Calculated properties

crystal, symmetry, functional, Tl 6s PDOS per atom integrated over occupied states, normalized first moment of the occupied Tl 6s projected density of states about the VBM [eV], Tl 6p PDOS per atom integrated over occupied states, normalized first moment of the occupied Tl 6p projected density of states about the VBM [eV], S 3p PDOS per atom integrated over occupied states, normalized first moment of the occupied S 3p projected density of states about the VBM [eV]
Tl₄SIF, "P2₁/m, monoclinic", r²SCAN+rVV10, 1.8, -4.56, 0.8, -3.27, 4.6, -1.74